## LiAc2AgO4 (P-1)
DFT (r2SCAN) results
net magnetic moment: 0.00 μB/formula unit

## La4PdSn3 (Pmm2)
DFT (r2SCAN) results
net magnetic moment: 0.09 μB/formula unit

## Co4InSe8 (F-43m)
DFT (r2SCAN) results
net magnetic moment: 0.00 μB/formula unit

## Ba3Zn3Bi4 (I-43d)
DFT (r2SCAN) results
net magnetic moment: 0.00 μB/formula unit

## CaTiO3 (R3c)
r²SCAN+U results
net magnetic moment: 0.00 μB/formula unit

## Ba2PrSbO6 (R-3)
DFT (r2SCAN) results
remark: other calculations of this phase find no net moment
net magnetic moment: 2.0 μB/formula unit

## Ba5Nb2O10 (C2)
DFT (r2SCAN) results
net magnetic moment: 0.00 μB/formula unit

## Ta18N17 (P-6m2)
DFT (r2SCAN) results
remark: the magnetic order is undecided
net magnetic moment: 0.80 μB/formula unit